Computed values

Crystal, Space group, Case, Theory, Remark, K0 [GPa], experimental value
tetragonal Zr6ZnAl, "P4/mmm, tetragonal", -, r2SCAN, -, 99, -
triclinic CuVO4, "P-1, triclinic", -, r²SCAN+U, -, 117, -
trigonal MgNb2O6, "P3, trigonal", -, r2SCAN, -, 152, -
PtLi2Cu4, I4/mmm, -, MACE-MPA-0 (machine-learned potential), -, 86, -
orthorhombic Cr2CoC, "Pnma, orthorhombic", -, r2SCAN, -, 175, -
trigonal Sr3Al2HfO9, "P-3m1, trigonal", -, r2SCAN, -, 164, -
Sc4SnGeS2, P2/m, 1 + 1 superlattice, PET-MAD-S 1.6 (machine-learned potential), doubtful: it relaxed to a cell whose proportions differ from the given one's by over 8%, 76, -
cubic Eu, "Im-3m, cubic", -, r²SCANh, -, 14, "Eu (bcc, Im-3m): bulk modulus 8.3 GPa (300 K)"
SrThV2O8, Pc, -, r2SCAN, -, 87, -
BaPdAl, P4/nmm, -, r²SCAN+rVV10, -, 19, -
orthorhombic Zr4PtC2, "Cmcm, orthorhombic", -, r2SCAN, -, 180, -
CsCl-type LiPd, -, -, r2SCAN, -, 82, -
Sr2LuNbO6, P21/c, -, r2SCAN, -, 154, -
tetragonal Ti2CrGa5, "P4/mmm, tetragonal", -, r2SCAN, -, 111, -
Mn6Co5Pt, Immm, -, SevenNet-0 (machine-learned potential), -, 179, -
hexagonal TlSc4N3, "P63/mmc, hexagonal", -, r2SCAN, -, 143, -